Computed values

Q: What does DFT-HSE06 give for MgCd2BeSSe3 in Pm?
A: The mean distance from the Be site to its 4 nearest neighbours is 2.316 Å.